According to revTPSS, ScPd₄Ga₃ [No. 146] has a unit-cell volume (hexagonal axes, Z = 3) of 363.4 Å³ and a volume per atom of 15.14 Å³.

At the LDA level, CsNaCdO₂ [No. 12] shows a unit-cell volume of 370.8 Å³ and a number of atoms in the cell of 20.